Li2SrTa2Te7 (I4/mmm)
functional: r²SCAN
volume of the unit cell (Z = 2): 699.0 Å³

Sr2AlVO6 (Fm-3m)
functional: DFT-LDA
volume of the unit cell (40 atoms): 418.9 Å³

Sc2ZrN3 (P-3m1)
functional: r2SCAN+SOC
volume of the unit cell: 69.56 Å³
number of formula units Z: 1
volume per atom: 11.59 Å³

Ca2ZnPtN (P4/mmm)
functional: PET-OMat-S (machine-learned potential)
volume of the unit cell (5 atoms): 93.16 Å³
volume per atom: 18.63 Å³

Au5Cu (R32)
functional: PW91
volume of the unit cell (hexagonal axes, 18 atoms): 307.8 Å³

K2BaMnV2O8 (P-3m1)
functional: GGA-PBEsol
volume of the unit cell: 201.9 Å³
number of atoms in the cell: 14
volume per atom: 14.42 Å³

ordered ZnS0.5Se0.5 (Cm)
functional: GGA-PBEsol
volume of the unit cell: 332.7 Å³
number of atoms in the cell: 16

SrPr4Sn15 (P4/mmm)
functional: r²SCAN
volume of the unit cell: 549.6 Å³
number of formula units Z: 1

ScV3CoO8 (Cc)
functional: PBE+U
volume of the unit cell: 594.9 Å³
number of atoms in the cell: 52
volume per atom: 11.44 Å³

VSe2H (R3m)
functional: optB88-vdW
volume of the unit cell (hexagonal axes): 187.1 Å³
number of atoms in the cell: 12

Ta2AsP (Imm2)
functional: PET-OMAD-S (machine-learned potential)
volume of the unit cell: 130.2 Å³
number of atoms in the cell: 8

filled skutterudite CeOs4P12
functional: r2SCAN+D3
volume of the unit cell: 522.6 Å³
number of formula units Z: 2